Calculated properties

According to DFT-HSE06, cubic zirconium dioxide has a calculated bandgap energy of 4.99 eV. Measurements on it find a band gap of 5.8 eV (cubic fluorite, indirect).
At the DFT-r2SCAN level, tetragonal InZn₂RuBa [P4/mmm] shows an unsigned quadrupole coupling constant (QCC) of Zn of 31.8 MHz, a highest nuclear quadrupole resonance frequency of zinc of 9.54 MHz, a principal EFG component V_zz at the In site of -31.4 ×10²¹ V/m², an indium electric field gradient (EFG) asymmetry parameter of 0.00, an unsigned quadrupole coupling constant (QCC) of In of 586 MHz and a highest nuclear quadrupole resonance frequency of indium of 97.7 MHz.
At the DFT-r2SCAN level, rhombohedral Zn₂Co₂Mn [R3̄m] shows a Mn atomic magnetic moment μ(Mn) of 3.39 Bohr magnetons, a Co atomic magnetic moment μ(Co) of 1.54 Bohr magnetons and a Zn atomic magnetic moment μ(Zn) of -0.05 Bohr magnetons.
According to DFT-r2SCAN, rhombohedral Ni₃Sc₂Si [R3̄m] has an electron occupation of the 3d subshell per scandium atom of 2.0, an occupied Sc 3d band centre relative to E_F of -2.28 eV, an electron occupation of the 3d subshell per nickel atom of 8.8, an occupied Ni 3d band centre relative to E_F of -2.32 eV, an electron occupation of the 3p subshell per silicon atom of 3.3 and an occupied Si 3p band centre relative to E_F of -4.06 eV.
At the DFT (LDA) level, monoclinic Sn₂SrTeS₂ [C2] shows a cell volume per atom of 27.1 A^3/atom.
At the r2SCAN+rVV10 with HSE06 band edges level, the hexagonal InN(112̄0)/tetragonal RbN₃(112) heterojunction shows a hole barrier from InN into RbN₃ of 1.36 eV and an electron barrier from RbN₃ into InN of -3.51 eV.
At the r2SCAN+rVV10 level, the cubic TaN(100)/palmierite-type Ba₃V₂O₈(011̄2) interface (remark: this method failed a lab check: work of separation) shows a work of separation W_sep of 1.04 J/m^2.
At the DFT-r2SCAN level, orthorhombic Mn₂CuSrSe₄ [Cmcm] shows a Cu atomic magnetic moment μ(Cu) of -0.07 Bohr magnetons and a Mn atomic magnetic moment μ(Mn) of 4.31 Bohr magnetons.
According to AM05, WAsS5 [C2/c] (remark: doubtful: it includes the strain energy of another functional's geometry) has a heat of formation of -0.09 eV per atom.
According to DFT-HSE06, a N substitutional on S in trigonal ScAgS₂ [P3̄m1] (remark: further charges may be stable) has a (+/-) CTL above the VBM of 0.10 eV and a (+/-) CTL below the CBM of 1.83 eV.
According to HSE06 with spin-orbit coupling, orthorhombic TaAu₂AgTe₄ [Pma2] has a ΔE_g (smallest vertical gap minus band gap, HSE06 with SOC) of 0.00 eV and a SOC-induced band gap narrowing (HSE06) of 0.16 eV.
According to DFT-HSE06, the neutral In vacancy in triclinic In₄Ba₉ [P1̄] (26-atom cell) has an electronic density of states near the Fermi level (within about 0.4 eV) of 0.938 states/eV per atom.
At the DFT-r2SCAN level, hexagonal In₃ZnPd₂La₃ [P6̄2m] shows a worst-axis resistivity scaling figure of merit ρ_0 × λ of 42.6 ×10⁻¹⁶ Ω m².
According to DFT-r2SCAN, orthorhombic GaV₁₂As₃ [Pmmm] has an intensity reflection coefficient at 450 nm of 60 %, an intensity reflection coefficient at 550 nm of 61 %, an intensity reflection coefficient at 633 nm of 62 % and an intensity reflection coefficient at 650 nm of 61 %.
At the DFT-r2SCAN level, orthorhombic IrLa₂ [Cmc2₁] shows an E_coh with spin-orbit coupling of 5.32 eV per atom.
At the r2SCAN + spin-orbit coupling level, Sc3OsC4 [C2/m] (remark: The undoped crystal's own electrons and holes change the coefficient by 10 μV/K or more up to 10²¹ per cm³ at 300 K, up to 10²¹ at 600 K and up to 10²¹ at 900 K, and the second set's often at heavier doping and lower temperature too. Those values hang on the overlap, and on giving electrons and holes the same relaxation time. r2SCAN can close a real gap. HSE06 gives these bands no gap) shows a 300 K conductivity-to-relaxation-time ratio (undoped) of 140 ×10¹⁸ per Ω m s, a 600 K conductivity-to-relaxation-time ratio (undoped) of 140 ×10¹⁸ per Ω m s and a 900 K conductivity-to-relaxation-time ratio (undoped) of 140 ×10¹⁸ per Ω m s.
At the r2SCAN+rVV10 level, orthorhombic NdSbSe [Pnma] shows a shear elastic modulus of 31 GPa and a Young's modulus E of 78 GPa.
At the DFT-HSE06 level, rhombohedral TlRb₃At₄ [R3̄m] shows a calculated bandgap energy of 3.27 eV.
At the DFT-HSE06 level, cubic CoTa [Pm3̄m] (remark: not the ground state) shows an electronic density of states near the Fermi level (within about 0.2 eV) of 0.203 states/eV per atom, a spin polarisation near the Fermi level of 25.38 % and a maximum site-projected spin moment of 1.885 Bohr magnetons.
According to DFT-HSE06, rhombohedral HgSi₈S [R3m] has a calculated minimum direct energy gap of 1.95 eV.
According to DFT-r2SCAN, monoclinic Pt₄Rh₃As₈P₆ [P2/m] has a heat of formation of -0.60 eV per atom.
According to r2SCAN+rVV10, CsC6HO4Cl2·2H2O [P21/c] has a mean atoms-in-molecules (AIM) charge on Cs of 0.91 e, a mean atoms-in-molecules (AIM) charge on H of 0.64 e, a mean atoms-in-molecules (AIM) charge on C of 0.62 e, a mean atoms-in-molecules (AIM) charge on O of -1.22 e and a mean atoms-in-molecules (AIM) charge on Cl of -0.24 e.
At the DFT-r2SCAN level, hexagonal cobalt monogermanide (CoGe) [P6/mmm] shows an elastic constant C11 of 327 GPa, an elastic constant C12 of 122 GPa, an elastic constant C13 of 87.6 GPa, an elastic constant C33 of 358 GPa and an elastic constant C44 of 96.8 GPa.
At the DD-RSH-CAM level, a Mg substitutional on Na in orthorhombic AgNa₃O₂ [Ibam] (site 4a at 0 0 0.25) shows a (+/0) CTL above the VBM of 3.38 eV and a (+/0) CTL below the CBM of 0.20 eV.
According to DFT-r2SCAN, orthorhombic SnGe₂Se₂Te [Cmc2₁] has a cell volume per atom of 28.5 A^3/atom.
According to DFT-r2SCAN, monoclinic GaCdLi₃ [P2₁/m] has a Drude plasma frequency of 5.19 eV, a r.m.s. Fermi speed of 8.40 ×10⁵ m/s, a bulk resistivity × electron mean free path of 16.4 ×10⁻¹⁶ Ω m², a ħω_p,min of 4.02 eV, a highest plasma frequency ω_p in any direction of 6.31 eV and a product of bulk resistivity and mean free path (ρ_0λ) along the optimal axis of 11.5 ×10⁻¹⁶ Ω m².
At the DFT-r2SCAN level, hexagonal Ni₂Ag₃O₄ [P6₃/mmc] shows a mean atoms-in-molecules (AIM) charge on Ag of 0.40 e, a mean atoms-in-molecules (AIM) charge on Ni of 1.42 e and a mean atoms-in-molecules (AIM) charge on O of -1.01 e.
According to DFT-HSE06, an Al interstitial in cubic spinel zinc thioaluminate has a (0/-) CTL above the VBM of 3.06 eV and a (0/-) CTL below the CBM of 0.37 eV.
According to DFT-HSE06, tetragonal AlMgY₂ [P4/mmm] (on the lattice of Y2ZnAl) has an electronic density of states near the Fermi level (within about 0.2 eV) of 0.447 states/eV per atom and a mean Fermi speed of 4.089 10⁵ m/s.
According to HSE06 + spin-orbit coupling, negative charge carriers (e⁻) in monoclinic Au₂PtF₆ [P2₁/c] has a thermopower S with 1e+18 carriers/cm³ at 600 K of -731 uV/K, a thermopower S with 1e+19 carriers/cm³ at 600 K of -532 uV/K, a thermopower S with 1e+20 carriers/cm³ at 600 K of -335 uV/K and a thermopower S with 1e+21 carriers/cm³ at 600 K of -148 uV/K.
At the DFT-r2SCAN level, the (40-1) surface of AlTaO4 [C2/m] (ending in 2 O over Ta, from the bulk band edges) shows a surface IP of 7.75 eV.
At the r2SCAN + spin-orbit coupling level, negative charge carriers (e⁻) in chalcopyrite copper aluminum ditelluride shows a thermopower S with 1e+18 carriers/cm³ at 900 K of -731 uV/K, a thermopower S with 1e+19 carriers/cm³ at 900 K of -533 uV/K, a thermopower S with 1e+20 carriers/cm³ at 900 K of -337 uV/K and a thermopower S with 1e+21 carriers/cm³ at 900 K of -157 uV/K.